Computed values

Task: estimate the r2SCAN result for calcium selenite [P21/c].
Answer: unit cell volume (20 atoms) 284.6 Å³

Q: What does PBEsol give for KNdTe2 [R-3m]?
A: The unit cell volume (hexagonal axes, Z = 3) is 435.6 Å³ and the volume per atom is 36.30 Å³.

Task: estimate the PBE result for LiPSe2 [Cc].
Answer: unit cell volume 352.0 Å³ and number of formula units Z 4

Task: estimate the PBEsol result for B-tantalum pentoxide.
Answer: unit cell volume 334.7 Å³, number of formula units Z 4 and volume per atom 11.95 Å³

Q: What does BEEF-vdW give for Na2HgBr4 [Cmmm]?
A: The unit cell volume (14 atoms) is 434.3 Å³.

Q: What does r²SCANh give for chalcopyrite lithium gallium telluride?
A: The unit cell volume is 479.0 Å³ and the number of formula units Z is 4.

Q: What does r2SCAN give for ZrVF6 [Fm-3m]?
A: The unit cell volume (32 atoms) is 540.6 Å³ and the volume per atom is 16.89 Å³.

Q: What does PBEsol give for tricopper antimonide [Pm-3m]?
A: The unit cell volume is 56.83 Å³ and the number of formula units Z is 1.

Task: estimate the r2SCAN result for V2GaC [P63/mmc].
Answer: unit cell volume 94.24 Å³ and number of atoms in the cell 8

Task: estimate the r²SCAN+rVV10 result for magnesium telluride [R-3m].
Answer: unit cell volume (hexagonal axes) 1092 Å³, number of formula units Z 21 and volume per atom 26.00 Å³

Task: estimate the BEEF-vdW result for MgHfRuCu [F-43m].
Answer: unit cell volume (Z = 4) 261.5 Å³

Q: What does r2SCAN give for MgNi3B [Pm-3m]?
A: The unit cell volume (Z = 1) is 56.00 Å³.

Task: estimate the r2SCAN result for ThGaAl [P-6m2].
Answer: unit cell volume 68.10 Å³ and number of atoms in the cell 3

Q: What does PBE give for MoGaSi [P3212]?
A: The unit cell volume (Z = 3) is 130.8 Å³ and the volume per atom is 14.53 Å³.

Task: estimate the r2SCAN result for NaInO [Cmcm].
Answer: unit cell volume 204.7 Å³ and number of formula units Z 4

Task: estimate the SOGGA11 result for Sc2RuAl [Fm-3m].
Answer: unit cell volume 294.7 Å³ and number of atoms in the cell 16